Calculated properties

SrAgTeF in P4/nmm by r2SCAN+rVV10 -> unit cell volume (Z = 2) 178.2 Å³
Pr2Sm3NpN6 in C2/m by r2SCAN meta-GGA -> volume of the unit cell (Z = 2) 393.4 Å³
Li4YVO6 in C2 by DFT (PBEsol) -> volume of the unit cell (Z = 2) 226.0 Å³
NiO (nickel oxide) in I4/m by r2SCAN meta-GGA -> cell volume (Z = 8) 166.5 Å³